Compound	Space group	System	Theory	n-type PF_max (averaged over directions, model fitted to full electron-phonon matrix elements) [μW/(cm K²)]
orthorhombic Sr₂Si	-	carriers: both	a model fitted to full electron-phonon transport (PBEsol, on bands fitted to HSE06's)	7.1
3R-GaAgO₂	-	carriers: electrons	a model fitted to full electron-phonon transport (PBEsol, on bands fitted to HSE06's)	7.4
BeSiP2	I-42d	-	a model fitted to full electron-phonon transport (PBEsol, on bands fitted to HSE06's)	58